Simulation summary

Task: estimate the DFT (r2SCAN) result for Ti4VN4 [I4/m].
Answer: unit cell volume 183.1 Å³ and number of formula units Z 2

Q: What does DFT (PBE) give for Si3Sn [P-4m2]?
A: The unit cell volume is 95.45 Å³, the number of formula units Z is 1 and the volume per atom is 23.86 Å³.

Task: estimate the DFT (PBE) result for ZrSe3 [P2_1/m].
Answer: conventional cell volume 212.6 Å³ and number of atoms in the cell 8

Q: What does DFT (PBE) give for NiPdSi2 [Pmn2_1]?
A: The volume of the conventional unit cell (8 atoms) is 109.7 Å³.

Q: What does r2SCAN0 give for Fe2SiO4 [Pnma]?
A: The volume of the conventional unit cell (28 atoms) is 302.7 Å³.

Q: What does MACE-MPA-0 (machine-learned potential) give for SrRuO3 [I4/mcm]?
A: The unit-cell volume (20 atoms) is 251.0 Å³.

Task: estimate the SCAN result for MgZrN2 [R-3m].
Answer: unit cell volume (hexagonal axes) 136.8 Å³, number of atoms in the cell 12 and volume per atom 11.40 Å³

Task: estimate the DFT (r2SCAN) result for V5Rh6Ga [Immm].
Answer: unit cell volume (Z = 2) 325.0 Å³